DFT results

We ran r2SCAN+rVV10 with HSE06 band edges on a Hg vacancy (VHg) in MgHg2S3 (Cmc21) (in the growth that favours it most) (remark: further charges may be stable) and found that its energy of defect formation with the Fermi level at the gap centre is 2.04 eV. When AgZn2I5 (P1) (at 4.5 GPa) is calculated with DSH, the calculated VBM–CBM gap is 3.76 eV.